Simulation summary

PET-OMat-S+D3(BJ) (machine-learned potential) predicts that K2ZnSiTe4 (I-42m) has a conventional cell volume of 488.0 Å³ and a number of formula units Z of 2.